{"formula": "Mg2OS", "sg": "Pmmn", "xc": "r²SCAN", "cell volume (Z = 2) [Å³]": 110.2}
{"formula": "BaAl2Si2", "sg": "#164", "xc": "LDA", "conventional cell volume [Å³]": 115.9, "number of atoms in the cell": 5}
{"formula": "CdZn2Te3", "sg": "#156", "xc": "SevenNet-0 (machine-learned potential)", "conventional cell volume [Å³]": 190.1, "number of formula units Z": 1, "volume per atom [Å³]": 31.69}
{"formula": "zero-dimensional perovskite Cs4PbBr6", "sg": "#167", "xc": "PBE0", "cell volume (hexagonal axes) [Å³]": 2951, "number of formula units Z": 6, "volume per atom [Å³]": 44.71}
{"formula": "NaScSSe", "sg": "R3m", "xc": "PBE0", "cell volume (hexagonal axes, 12 atoms) [Å³]": 257.9, "volume per atom [Å³]": 21.49}
{"formula": "SnHf2SiO8", "sg": "Immm", "xc": "GGA-PBEsol", "unit-cell volume [Å³]": 268.8, "number of atoms in the cell": 24}
{"formula": "3C-SiC", "sg": "#216", "xc": "GGA-PBEsol", "conventional cell volume (8 atoms) [Å³]": 82.80, "volume per atom [Å³]": 10.35}
{"formula": "ScAgCuAl", "sg": "#216", "xc": "LAK", "unit cell volume (16 atoms) [Å³]": 271.5}